First-principles data

At the DFT-r2SCAN level, LiLuO2 in I41/amd shows a volume of 11.9 Å³ per atom.
At the r2SCAN+D4 level, PH2Cl in Pnma, #62 shows a volume of 17.0 Å³ per atom.
At the DFT-PBE level, hcp Y in P63/mmc (remark: without LO-TO splitting) shows a highest zone-center phonon of 152 cm⁻¹.
According to PBE+U, RbGd3F10 in Fm-3m, #225 has a formation energy of -4.24 eV per atom.
At the HSE06, with the vacuum from r2SCAN+rVV10 level, the (111) face of half-Heusler HfPtGe in F-43m, #216 shows a surface ionisation energy by HSE06 of 4.46 eV and a surface electron affinity by HSE06 of 2.94 eV.
At the r2SCAN with spin-orbit coupling level, Sr3SnS4 in R3m, #160 shows a spin splitting at the valence edge in r2SCAN of 27 meV, a Rashba coefficient of the valence edge in r2SCAN of 0.69 eV Å, a share of the valence edge's spins on one axis in r2SCAN of 50 %, an overall share of the valence edge's spins on one axis in r2SCAN of 50 % and a spin splitting at the conduction edge in r2SCAN of 113 meV.
At the DFT-r2SCAN level, SrHgSi in Imma, #74 shows a formation energy of -0.50 eV per atom.
At the EAM (force field) level, CoNi2Cu3 in Cm, #8 shows a volume of 11.8 Å³ per atom.
According to r2SCAN+rVV10, CoSb2O3Br2 in P-1, #2 has a theoretical least direct gap of 1.85 eV.
According to PBE+D3(BJ), a sheet of BiIn2SbTe6 in Cm, #8 (1 layer) has a cleavage energy of 0.44 J/m².
According to DFT-PBEsol, ordered Sn0.1Si0.9 in I-4m2, #119 (+0.5% uniaxial strain along [001]) has an energy relative to the unstrained cell of 0.178 meV/atom and a uniaxial stress, positive in tension of 0.545 GPa.
According to DFT-r2SCAN, Rb2UTiO6 in P4mm, #99 has a formation energy of -2.94 eV per atom.